r2SCAN+rVV10 gives wurtzite CdSe (P6<sub>3</sub>mc, hexagonal) (at 300 kelvin) a frequency below which heat is carried (50%) of 31 cm-1 and a frequency below which heat is carried (90%) of 80 cm-1.
DFT (r2SCAN) predicts that SeTi<sub>2</sub> (Pnma, orthorhombic) (at 600 kelvin) has a frequency below which heat is carried (50%) of 76 cm-1 and a frequency below which heat is carried (90%) of 159 cm-1.
DFT (r2SCAN) gives ordered In<sub>1.5</sub>Ga<sub>0.5</sub>O<sub>3</sub> (R-3, rhombohedral) (at 300 kelvin) a frequency below which heat is carried (50%) of 59 cm-1 and a frequency below which heat is carried (90%) of 129 cm-1.
r2SCAN+U+rVV10 gives Cl<sub>3</sub>CsNi (P6<sub>3</sub>/mmc, hexagonal) (at 300 kelvin) a frequency below which heat is carried (50%) of 64 cm-1 and a frequency below which heat is carried (90%) of 167 cm-1.
r2SCAN+U gives O<sub>7</sub>SrV<sub>3</sub> (Pnma, orthorhombic) (at 300 kelvin) a frequency below which heat is carried (50%) of 70 cm-1 and a frequency below which heat is carried (90%) of 490 cm-1.
DFT (r2SCAN) predicts that mullite-type Al<sub>4</sub>Bi<sub>2</sub>O<sub>9</sub> (at 600 kelvin) has a frequency below which heat is carried (50%) of 55 cm-1 and a frequency below which heat is carried (90%) of 315 cm-1.
DFT (r2SCAN) predicts that Zr3Pd4Bi4 (I-42m) (at 600 K) has a frequency below which heat is carried (50%) of 32 cm-1 and a frequency below which heat is carried (90%) of 69 cm-1.
r2SCAN+rVV10 predicts that antiperovskite Sr3SnO (Pm-3m) (at 600 K) has a frequency below which heat is carried (50%) of 62 cm-1 and a frequency below which heat is carried (90%) of 145 cm-1.
DFT (r2SCAN) predicts that half-Heusler GaPtTa (at 600 kelvin) has a frequency below which heat is carried (50%) of 74 cm-1 and a frequency below which heat is carried (90%) of 140 cm-1.
r2SCAN+rVV10 predicts that skippenite (Bi<sub>2</sub>Se<sub>2</sub>Te) (R-3m, rhombohedral) (at 300 kelvin) has a frequency below which heat is carried (50%) of 28 cm-1 and a frequency below which heat is carried (90%) of 86 cm-1.
r2SCAN+rVV10 gives InAlSb2 (I-42d) (at 300 K) a frequency below which heat is carried (50%) of 27 cm-1 and a frequency below which heat is carried (90%) of 70 cm-1.
DFT (r2SCAN) gives VCoSi (F-43m) (at 600 K) a frequency below which heat is carried (50%) of 161 cm-1 and a frequency below which heat is carried (90%) of 282 cm-1.
r2SCAN+rVV10 gives BeCdTe<sub>2</sub> (Cm, monoclinic) (at 300 kelvin) a frequency below which heat is carried (50%) of 29 cm-1 and a frequency below which heat is carried (90%) of 85 cm-1.
r2SCAN+U predicts that F<sub>5</sub>FeNa<sub>2</sub> (C2/c, monoclinic) (at 300 kelvin) has a frequency below which heat is carried (50%) of 47 cm-1 and a frequency below which heat is carried (90%) of 263 cm-1.
DFT (r2SCAN) gives BaGa<sub>2</sub>O<sub>4</sub> (Cmc2<sub>1</sub>, orthorhombic) (at 600 kelvin) a frequency below which heat is carried (50%) of 43 cm-1 and a frequency below which heat is carried (90%) of 162 cm-1.
DFT (r2SCAN) gives infinite-layer CaCuO<sub>2</sub> (at 600 kelvin) a frequency below which heat is carried (50%) of 140 cm-1 and a frequency below which heat is carried (90%) of 322 cm-1.